Simulation summary

We ran r2SCAN+U on Mg1 Ni1 O6 Y2 [R-3, no. 148] and found that its stiffness coefficient c15 is -21.7 GPa. When Mg3Pd4Pt3P2 [Cmmm] is calculated with r2SCAN, the bare Drude plasma energy is 4.25 eV, the unscreened plasma energy (minimum over polarisation directions) is 3.89 eV, the lowest plasmon energy is 14.43 eV, the plasmonic figure of merit −ε′/ε″ at 633 nm is 0.36, the solar absorptance α_s (opaque) is 38 % and the T_lum (film thickness 10 nm) is 24 %. When Fm-3m Al(100) on Pm-3m Ti3AlC(100) is calculated with r2SCAN+rVV10, the work of separation W_sep is 2.84 J m⁻², the minimum interfacial distance is 2.14 Å and the junction contact potential is -0.0371 eV. We ran r2SCAN+rVV10 on C6H8O6U [P-1] and found that its modulus of elasticity in shear is 10.4 GPa, its Young's modulus of elasticity is 26.6 GPa, its negative ratio of transverse to axial strain is 0.27, its density is 3.21 g/cm³, its bulk modulus B is 13.5 GPa and its universal anisotropic index is 6.9. When Ba2 F8 In1 [P-1, no. 2] is calculated with r2SCAN, the 5p orbital population per Ba atom (occupied states) is 5.9, the occupied Ba 5p band center relative to the valence band maximum is -8.57 eV, the 5s orbital population per In atom (occupied states) is 0.4, the occupied In 5s band center relative to the valence band maximum is -3.78 eV, the 5p orbital population per In atom (occupied states) is 0.5 and the occupied In 5p band center relative to the valence band maximum is -2.29 eV. We ran PBEsol + spin-orbit coupling on Ir1 Pt2 Sn3 Y3 [P-62m, no. 189] and found that its ħω_max is 25 meV. When La4GeSb [P21/m] is calculated with r2SCAN, the Sb quadrupolar coupling magnitude is 93.2 MHz and the highest NQR transition frequency for Sb is 25.5 MHz. When Ge4 Ni3 Y2 [Cmce, no. 64] is calculated with r2SCAN, the interband contribution to ε_2 at 0.5 eV is 78, the interband contribution to ε_2 at 0.75 eV is 47, the interband contribution to ε_2 at 1 eV is 36, the interband contribution to ε_2 at 1.25 eV is 31, the interband contribution to ε_2 at 1.5 eV is 25 and the interband contribution to ε_2 at 2 eV is 19. We ran r2SCAN on Au2 P4 Sr1 [Fddd, no. 70] and found that its V_zz at the Sr nucleus is -4.21 ×10²¹ V/m², its asymmetry parameter of the electric field gradient at Sr is 0.18, its Sr quadrupolar coupling magnitude is 31.1 MHz, its highest NQR transition frequency for Sr is 5.17 MHz, its V_zz at the P nucleus is -7.68 ×10²¹ V/m² and its asymmetry parameter of the electric field gradient at P is 0.67. When C5 Hf1 Zr4 [I4/mmm, no. 139] is calculated with r2SCAN, the worst-axis resistivity scaling figure of merit ρ_0 × λ is 36.1 ×10⁻¹⁶ Ω m². When Mo4 S1 Se7 [P3m1, no. 156] is calculated with rVV10, the volume per atom is 20.9 A^3/atom. When Cl1 Cs1 O3 [R3m, no. 160] is calculated with r2SCAN, the electron effective mass in the ab plane is 1.8 mₑ and the electron effective mass along the c axis is 1.3 mₑ. We ran PBEsol on Cs2 Li1 Na1 S2 [P-4m2, no. 115] (remark: without LO-TO splitting) and found that its top zone-centre optical mode is 301 1/cm. When Bi2 Ga2 Zn1 [P4/mbm, no. 127] is calculated with r2SCAN, the V_zz at the Zn nucleus is 7.90 ×10²¹ V/m², the asymmetry parameter of the electric field gradient at Zn is 0.00, the Zn quadrupolar coupling magnitude is 23.3 MHz, the highest NQR transition frequency for Zn is 6.99 MHz, the V_zz at the Ga nucleus is 3.91 ×10²¹ V/m² and the asymmetry parameter of the electric field gradient at Ga is 0.56. We ran r2SCAN on a neutral Ru vacancy in Mn1 Rh1 Ru1 Sb1 [F-43m, no. 216] (ruthenium chemical potential at its upper limit) and found that its formation enthalpy is -0.14 eV. When Ag1 Cs1 Pa1 Te3 [P2_1/m, no. 11] is calculated with r2SCAN+rVV10, the effective mass of holes in the [101] direction is 35 mₑ. When ZnS0.75Te0.25/Ge on GaAs(110) is calculated with HSE06 + spin-orbit coupling (remark: this method failed a lab check: barrier for electrons), the CBM of Ge relative to ZnS0.75Te0.25 is -0.043 eV. We ran r2SCAN+U on Co3 Cu1 O16 P4 [Pm, no. 6] (at T = 600 K) and found that its lattice thermal conductivity along the a axis is 1.4 W/m-K, its b-axis lattice thermal conductivity is 2.5 W/m-K and its κ_L,c is 1.8 W/m-K. When K3 O9 Pu2 Y1 [P-3m1, no. 164] is calculated with r2SCAN, the conduction-band density-of-states effective mass is 18 mₑ, the N_c at room temperature is 1.9e+21 cm^-3, the spacing of the two lowest conduction bands in the spin channel of the CBM is 0.00 eV, the energy separation to the opposite-spin conduction band minimum is 0.04 eV, the hole effective mass is 12 mₑ and the m_dh* is 8.4 mₑ. We ran r2SCAN on Ag2S [Cmcm] and found that its vibrational free energy F_vib at T = 50 K is 20 meV per atom, its vibrational free energy F_vib at T = 100 K is 10 meV per atom, its vibrational free energy F_vib at T = 200 K is -23 meV per atom, its vibrational free energy F_vib at T = 298 K is -68 meV per atom, its vibrational free energy F_vib at T = 600 K is -247 meV per atom and its vibrational free energy F_vib at T = 1000 K is -546 meV per atom. When a defect pair of a La substitutional on Hf and a La substitutional on Hf in polar orthorhombic HfO2 [Pca2_1, no. 29] is calculated with r2SCAN (remark: the host may rearrange around La_Hf–La_Hf(+1)), the E(+/0) - E_VBM is 0.07 eV. We ran r2SCAN on C interstitial migration in zinc-blende ZnSe [F-43m, no. 216] (q=0, unpaired electrons: 2) (remark: If the spin changes on the way, to 0 unpaired electrons, the barrier in r2SCAN could be as low as 0.99 eV; If the spin changes on the way, to 0 unpaired electrons, the barrier in HSE06 could be as low as 0.88 eV; In r2SCAN, in the smaller cell, this record's own spin lies at only 0.86 eV at the highest saddle of the path with 0 unpaired electrons) and found that its 3D migration barrier is 1.39 eV. When Fm-3m Rb2PtCl6(110) on P42/mnm SnO2(110) is calculated with r2SCAN+rVV10, the work of separation W_sep is 0.388 J m⁻², the minimum interfacial distance is 2.42 Å and the interface dipole barrier is 0.0242 eV. We ran r2SCAN on Ca3Ir(CN)3 [P63/m] and found that its dimensionless Fröhlich coupling strength for electrons is 1.65, its polaronic binding energy of a conduction electron is 75 meV, its effective mass of the electron polaron is 0.97 mₑ, its dimensionless Fröhlich hole–phonon coupling constant is 2.98, its hole-polaron binding energy E_b is 140 meV and its hole polaron effective mass is 4.7 mₑ.